{"formula": "La6SnPbO4", "sg": "Cmmm", "xc": "DFT-r2SCAN", "remark": "doubtful: the cell and its end members may not have kept one structure", "enthalpy of mixing ΔH_mix from the I4/mmm end members La3SnO2 and La3PbO2 [meV/atom]": -0.003}